Computed values

According to PET-OMat-S (machine-learned potential), Sn2STe (space group R-3m, No. 166) (remark: doubtful: it includes the strain energy of another functional's geometry) has an E − E(Amm2) of -47.91 meV atom⁻¹.